First-principles data

## La7Ag8IrO16 (space group R-3m)
B3LYP results
E_form: -2.2 eV per atom

## tetragonal ordered LaZn2Sn0.5Ge1.5 (space group P-4m2, tetragonal)
r2SCAN results
total DOS at the Fermi energy calculated with SOC: 0.31 per eV per atom

## monoclinic ZnAl2Se2S2 (space group C2, monoclinic)
r2SCAN results
remark: signs depend on the cell's orientation
r43 Pockels coefficient: 1.87 pm/V
r32 Pockels coefficient: 1.68 pm/V
r61 Pockels coefficient: -1.66 pm/V
r12 Pockels coefficient: -1.63 pm/V
r22 Pockels coefficient: -0.25 pm/V
r41 Pockels coefficient: -0.21 pm/V

## a-Si–N (42.9 at.% Si and 57.1 at.% N), C on the N site, average over sites
r2SCAN results
remark: the same calculation in HSE06 failed its lab check in oxides; a learned potential made the glass
charge-state transition level (2+/+) referenced to the VBM: -0.45 eV
charge-state transition level (+/0) referenced to the VBM: 0.81 eV
charge-state transition level (0/−) referenced to the VBM: 1.13 eV
charge-state transition level (+/−) referenced to the VBM: 0.97 eV

## tetragonal LaCeAg2O2Te2 (space group P4mm, tetragonal)
r2SCAN results
net magnetic moment μ: 0.0 μB/atom

## monoclinic Zr4Co2Zn5 (space group P2/m, monoclinic)
r2SCAN results
zz component of the Co electric-field-gradient tensor in its principal axis system: 8.25 ×10²¹ V/m²
(V_xx − V_yy)/V_zz at the Co site: 0.16
size of the Co NMR quadrupolar coupling C_Q: 83.7 MHz
Co NQR frequency ν_NQR (highest line): 17.9 MHz

## cubic K2LiCrF6 (space group Fm-3m, cubic), Tl on the K site, substitution level 1/8
PBEsol results
net spin magnetic moment per cell: 12 Bohr magnetons
largest atomic spin magnetic moment: 2.781 Bohr magnetons

## a-La0.2Al0.2O0.6, N on the O site, average over sites
r2SCAN results
remark: the same calculation in HSE06 failed its lab check; a learned potential made the glass
charge-state transition level (+/0) referenced to the VBM: 1.05 eV
charge-state transition level (0/−) referenced to the VBM: 1.24 eV
charge-state transition level (+/−) referenced to the VBM: 1.14 eV

## triclinic ordered BaZn0.75Hg0.25As (space group P1, triclinic)
r2SCAN results
crystallographic density D_x: 5.899 g/cm^3
mean NN distance: 2.835 Å
a: 5.958 Å
cell parameter along the b axis: 8.391 Å
unit-cell edge length c: 8.396 Å
mean distance between the Ba site and its first-shell neighbors: 3.419 Å

## P63/mmc Ta2GaC(0001) on P3121 GaPO4(0001)
r2SCAN+rVV10 results
shortest nearest-neighbour distance across the interface: 2.06 Å
interface dipole: -0.16 eV

## cubic TaVFe4 (space group F-43m, cubic)
r2SCAN results
total DOS at the Fermi energy calculated with SOC: 0.91 per eV per atom
E_coh (SOC): 5.11 eV per atom

## HfN(100) [Fm-3m] on an Ag2BaSnSe4(001) [I222] substrate
r2SCAN+rVV10 with HSE06 band edges results
remark: this method failed a lab check: a barrier's change between two metals on one substrate
Schottky barrier Φ_n: -0.01 eV
Schottky barrier Φ_p: 0.89 eV